DFT results

Formula; Symmetry; System; Method; Change in cell volume induced by one extra sulfur atom [Å3]; net cell magnetic moment change ΔM for one added S atom [μ_B]
Pt₉Zn₂Sb; P4/mmm, tetragonal; sulfur interstitial; r2SCAN; 24.4; 0.00